| crystal | space group | functional | E$_{form}$ [eV per atom] | observed |
|---|---|---|---|---|
| hexagonal ScHfPt$_{6}$ | P6$_{3}$/mmc | PBE | -1.0 | - |
| tetragonal LaPd$_{2}$Sb$_{2}$ | P4/nmm | r2SCAN | -1.0 | - |
| tetragonal ThMnCoSb$_{2}$ | I4/mmm | r2SCAN | -0.4 | - |
| wurtzite GaAs | P63mc | r2SCAN+rVV10 | -0.4 | GaAs (F-43m): formation enthalpy -17 kcal/mol (298 K) |
| monoclinic Na$_{3}$PbCl$_{6}$ | P2$_{1}$/c | r2SCAN+rVV10 | -1.7 | - |
| tetragonal Li$_{4}$NdPt$_{4}$ | I4/m | r2SCAN | -0.6 | - |
| orthorhombic lithium aluminum disulfide | Pmc2$_{1}$ | r2SCAN | -1.5 | - |
| monoclinic P$_{2}$S$_{6}$Br$_{2}$ | C2 | r2SCAN+D4 | -0.2 | - |